Simulation summary

* amorphous H40N30B20Si10 at 2.261 g/cm³: r2SCAN+rVV10 (remark: a learned potential made the glass) phonon entropy at 300 K 0.783 k_B per atom, zero-point energy per atom 194 meV per atom
* amorphous As39Te33Se28: r2SCAN+rVV10 (remark: a learned potential made the glass) phonon entropy at 300 K 5.39 k_B per atom, zero-point energy per atom 22.9 meV per atom
* non-crystalline Se0.4444Ge0.2222Sb0.2222Te0.1111: r2SCAN+rVV10 (remark: a learned potential made the glass) phonon entropy at 300 K 5.24 k_B per atom, zero-point energy per atom 23.5 meV per atom
* non-crystalline Zr0.32Ge0.05Te0.63O2: r2SCAN+rVV10 (remark: a learned potential made the glass) phonon entropy at 300 K 2.69 k_B per atom, zero-point energy per atom 64.6 meV per atom